Calculated properties

Q: What does r2SCAN give for trigonal SrAgIO6 [P312, No. 149]?
A: The energy above hull is 54 meV/atom, the cohesive energy is 3.52 eV/atom, the density is 5.23 g/cm³ and the formation energy with spin-orbit coupling is -0.955 eV/atom.

Task: estimate the r2SCAN result for tetragonal SrCaTc2O8 [I-4, No. 82].
Answer: energy above hull 8 meV/atom, cohesive energy 5.52 eV/atom and density 4.53 g/cm³